Computed values

Crystal, Space group, System, Theory, Remark, Result
H16 O4 P2 Sn6, "P-1, triclinic", -, vdW-DF-cx, doubtful: it includes the strain energy of another functional's geometry, E_f -0.23 eV/atom
Ag2 Au8 Cr1 (001) surface, "P-1, triclinic", film thickness 7.6 Å, DFT-PBEsol, not the ground state, surface energy per unit area 1.29 J/m²
Cu6 Pd12 Te1, "R-3, rhombohedral", -, DFT-r2SCAN, -, nearest-neighbour Pd–Pd distance 2.64 angstrom; minimum palladium–copper bond distance d_min 2.65 angstrom; minimum palladium–tellurium bond distance d_min 2.78 angstrom
Cu2 Fe1 Sc8 (110) surface, "C2/m, monoclinic", film thickness 8.9 Å, DFT-r2SCAN, -, average distance from each atom to its closest neighbor 2.545 angstrom; geometric slab thickness excluding atomic radii 8.345 angstrom; shortest nearest-neighbor distance 2.310 angstrom